## BaCu2HfS4 (I222, #23)
DFT-r2SCAN results
field gradient Vzz (Ba): 6.49 ×10²¹ V/m²
field gradient's asymmetry (Ba): 0.41
quadrupole coupling size (Ba): 37.0 MHz
highest NQR line (Ba): 19.0 MHz
field gradient Vzz (Cu): -8.90 ×10²¹ V/m²
field gradient's asymmetry (Cu): 0.05

## LiTl2AgS4 (I-4)
r²SCAN+rVV10 results
mean Bader charge (Li): 0.88 e
mean Bader charge (Tl): 0.95 e
mean Bader charge (Ag): 0.42 e
mean Bader charge (S): -0.80 e

## CaZn2Al5 (Immm, #71)
DFT-r2SCAN results
bulk modulus: 71 GPa

## FeCo2SnN (P4/mmm)
DFT-r2SCAN results
field gradient Vzz (Fe): -3.11 ×10²¹ V/m²
field gradient's asymmetry (Fe): 0.00
field gradient Vzz (Co): -6.34 ×10²¹ V/m²
field gradient's asymmetry (Co): 0.48
quadrupole coupling size (Co): 64.4 MHz
highest NQR line (Co): 13.5 MHz

## CsSnSe3 (P-1, #2), antimony-on-selenium substitution (SbSe), site 2i at 0.19 0.62 0.61
r²SCAN+rVV10 with HSE06 band edges results
unpaired electrons (charge +1): 0.00
unpaired electrons (charge 0): 1
unpaired electrons (charge -1): 0.00

## zinc metasilicate (P-1, #2)
DFT-PBEsol results
formation energy: -2.17 eV per atom
experiment: ZnSiO3 (phase not stated): formation enthalpy -1263 kJ/mol (298 K)

## K2BaZn2Se4 (C2/m, #12)
r²SCAN+rVV10 results
formation energy: -1.35 eV per atom

## CrCo2Ge (P4/mmm, #123), +1.6% biaxial strain in the (110) plane
DFT-r2SCAN results
calculated band gap: 0.00 eV

## TiCrC2 (P6_3/mmc, #194)
DFT-r2SCAN results
formation energy: -0.43 eV per atom

## ErS2 (P2_1/c, #14)
DFT-HSE06 results
electronic permittivity: 8.21
refractive index: 2.86
birefringence: 0.469
reflectance below the gap: 0.233
electronic polarisability: 9.88 Å³ per formula unit

## CoNi9Ga2 (P4/mmm, #123)
DFT-r2SCAN results
states at the Fermi level: 0.61 per eV per atom

## arsenopyrite-type RuAsS, at 300 K
DFT-r2SCAN results
lattice thermal conductivity (a): 33 W/(m K)
lattice thermal conductivity (b): 29 W/(m K)
lattice thermal conductivity (c): 34 W/(m K)

## Hf2PdSb3 (P-4m2, #115)
DFT-r2SCAN results
resistivity times mean free path along worst axis: 58.5 ×10⁻¹⁶ Ω m²

## RbLaTeCl2 (Cmcm, #63)
DFT-HSE06 results
calculated band gap: 1.88 eV

## C14H6CaCuN2O8 (P2_1/c, #14)
r²SCAN+rVV10 results
shear modulus: 10.4 GPa
Young's modulus: 27.6 GPa
Poisson ratio: 0.33
density: 2.15 g/cm³
hydrostatic bulk modulus: 23.5 GPa
universal anisotropy index: 6.7

## Y4BiAsO4 (Cmmm)
TM results
density of states within about 0.4 eV of the Fermi level: 0.147 states/eV per atom

## BaCaMn2O5 (P4/mmm, #123)
r²SCAN+U results
mean phonon frequency (Ba): 115 cm-1
mean phonon frequency (Ca): 227 cm-1
mean phonon frequency (Mn): 283 cm-1
mean phonon frequency (O): 388 cm-1

## Mg3Cu2Zn2P4 (P-3m1, #164)
DFT-r2SCAN results
formation energy: -0.47 eV per atom

## LaCoN3 (P-1, #2), neutral cobalt vacancy (VCo), 30-atom cell, from the pure elements
mBEEF results
remark: doubtful: it includes the strain energy of another functional's geometry
formation energy: 1.23 eV

## C15H12N2O (P2_1, #4)
r²SCAN+rVV10 results
nearest neighbours (C–H): 1.08 Å
nearest neighbours (C–O): 1.22 Å
nearest neighbours (C–N): 1.31 Å
nearest neighbours (C–C): 1.38 Å

## Cu3NbSe2S2 (Cmm2), electrons
r²SCAN+SOC results
Seebeck coefficient at 600 K (doping 1e+18 per cm³): -701 μV/K
Seebeck coefficient at 600 K (doping 1e+19 per cm³): -503 μV/K
Seebeck coefficient at 600 K (doping 1e+20 per cm³): -306 μV/K
Seebeck coefficient at 600 K (doping 1e+21 per cm³): -125 μV/K

## LiNO3·3H2O (Cmcm, #63), holes
r²SCAN+SOC results
remark: The holes are so heavy that they may hop rather than move in bands, which the calculation assumes
Seebeck coefficient at 900 K (doping 1e+18 per cm³): 831 μV/K
Seebeck coefficient at 900 K (doping 1e+19 per cm³): 633 μV/K
Seebeck coefficient at 900 K (doping 1e+20 per cm³): 435 μV/K
Seebeck coefficient at 900 K (doping 1e+21 per cm³): 234 μV/K

## Y3GaN (Pm-3m, #221)
rev-vdW-DF2 results
formation energy: -1.11 eV per atom

## AuCu2In2 (I4mm, #107)
optB88-vdW results
density of states within about 0.2 eV of the Fermi level: 0.350 states/eV per atom